Computed values

Within PBE+U, Cs6TiVO7 [Pc] is found to have a cell volume V of 752.1 Å³ and a number of atoms in the cell of 30. Within MACE-MPA-0 (machine-learned potential), Cs2RbNbSe3Te [Cm] is found to have a unit cell volume (Z = 2) of 677.5 Å³ and a volume per atom of 42.35 Å³. Within MACE-MPA-0 (machine-learned potential), tetragonal ordered PbZr0.5Hf0.5O3 [I4mm] is found to have a unit cell volume of 297.5 Å³, a number of atoms in the cell of 20 and a volume per atom of 14.88 Å³. Within r2SCAN+rVV10, monoclinic Mg3Cu2Cl8 [C2/m] is found to have a volume of the unit cell of 542.6 Å³ and a number of formula units Z of 2. PtAgCu2 [I-4m2] was studied in PBE, where its conventional cell volume (8 atoms) equals 115.8 Å³. hexagonal SiSn [P6_3/mmc] was studied in PET-OMat-S (machine-learned potential), where its unit cell volume equals 93.36 Å³ and its number of formula units Z equals 2. tetragonal Zr3Si [P4_2/n] was studied in r²SCAN, where its unit cell volume equals 661.8 Å³ and its number of formula units Z equals 8. monoclinic Bi3SbS4Te2 [Cm] was studied in r2SCAN+D3(BJ), where its cell volume (Z = 2) equals 565.3 Å³. In5AlAs6 [Cm] was studied in r²SCAN, where its unit cell volume (Z = 2) equals 659.3 Å³. cubic W2TiTa [Fm-3m] was studied in PET-OMat-S (machine-learned potential), where its unit cell volume (Z = 4) equals 265.3 Å³. C22H24Se4 [P-1] was studied in rVV10 (remark: doubtful: the cell isn't fully relaxed), where its volume of the conventional unit cell (Z = 2) equals 1036 Å³. triclinic CuK6Si2O8 [P-1] was studied in r²SCAN, where its unit cell volume equals 288.0 Å³, its number of formula units Z equals 1 and its volume per atom equals 16.94 Å³. rhombohedral GaIn4Sb5 [R-3m] was studied in PET-MAD-S 1.6 (machine-learned potential), where its cell volume V (hexagonal axes) equals 814.7 Å³, its number of formula units Z equals 3 and its volume per atom equals 27.16 Å³. Within PBEsol, Nb2Cr2CN [P4mm] is found to have a unit-cell volume of 66.54 Å³ and a number of formula units Z of 1. Within HSE06+D3, trigonal Pt2SiS6 [P-31m] is found to have a cell volume (Z = 1) of 158.0 Å³ and a volume per atom of 17.55 Å³. monoclinic SnZrHf2Te8 [P2/m] was studied in PBE+D3(BJ), where its cell volume (Z = 1) equals 357.3 Å³.